First-principles data

Zn4O(BO3)2 [F4132]; DFT-r2SCAN; unit cell volume (Z = 8) 1144 Å³
Mg3SeTe2 [P-3m1]; PET-OMAD-S (machine-learned potential); unit cell volume 143.0 Å³; number of formula units Z 1; volume per atom 23.84 Å³
ordered Hf0.5Zr0.25Ti0.25O2 [I-4]; DFT-PBEsol; unit cell volume (24 atoms) 257.8 Å³
Sc2RuZn2 [I4/mmm]; DFT-PBEsol; unit cell volume (Z = 2) 165.2 Å³
InAl3N3As [P3m1]; DFT-r2SCAN; unit cell volume (8 atoms) 114.3 Å³
FrMnBr3 [P63/mmc]; DFT-r2SCAN (remark: not the ground state); unit cell volume (Z = 2) 342.6 Å³
beta-quartz germanium(IV) oxide; DFT-PBEsol; unit cell volume (Z = 3) 147.3 Å³; volume per atom 16.37 Å³
Cd3BeSe4 [P-43m]; r2SCAN+rVV10; unit cell volume (8 atoms) 200.7 Å³
Mg2NiSn2 [I41/amd]; DFT-r2SCAN; unit cell volume (Z = 4) 419.2 Å³
NbNi2Ir [Cmcm]; DFT-r2SCAN; unit cell volume (16 atoms) 208.8 Å³
PbSc3Te6 [C2/m]; DFT-PBEsol; unit cell volume (20 atoms) 637.8 Å³
LiFeSe2 [P63mc]; DFT-PBEsol; unit cell volume (Z = 2) 129.9 Å³
spinel trihafnium tetranitride; DFT-PBE; unit cell volume 751.0 Å³; number of atoms in the cell 56
ZrMoN2 [R-3m]; DFT-PBE; unit cell volume (hexagonal axes, 12 atoms) 133.2 Å³
W2MoGe2Si4 [I4mm]; DFT-r2SCAN; unit cell volume (Z = 2) 250.9 Å³
LiZr3 [Cmcm]; DFT-HSE06; unit cell volume 352.2 Å³; number of formula units Z 4